Calculated properties

When Ca2VO3 in Immm is calculated with r2SCAN+U (remark: without LO-TO splitting), the top optical phonon is 463 cm-1.
We ran r2SCAN+rVV10 on Y6BiSb5 in C2/m and found that its states at the Fermi level is 0.12 per eV per atom.
When Pt4Cu5Ge in P-1 is calculated with r²SCAN, the field gradient Vzz (Ge) is 9.97 ×10²¹ V/m², the field gradient's asymmetry (Ge) is 0.26, the quadrupole coupling size (Ge) is 47.2 MHz and the highest NQR line (Ge) is 7.83 MHz.
When cubic TiN(100) grown on cubic CsPbF3(100) is calculated with r2SCAN+rVV10 (remark: this method failed a lab check: work of separation), the work of separation is 0.56 J/m².
We ran r2SCAN+U on NiFe2(PO4)2 in P2_1/c and found that its net moment is 0.15 μB/atom.
When CsBi2CuS4 in Cmc21 is calculated with r2SCAN shifted to the HSE06 gap with spin–orbit coupling, the refractive index at 589 nm (along a) is 4.00, the refractive index at 589 nm (along b) is 3.83 and the refractive index at 589 nm (along c) is 4.20.
We ran r²SCAN on Li2PbThS4 in P2/m and found that its mean electron mass is 1.10 m_e.
When InZrSeS in R3m is calculated with r²SCAN, the colour CIELAB (L*) is 68, the colour CIELAB (a*) is -8, the colour CIELAB (b*) is -1 and the colour CIELAB (C*) is 8.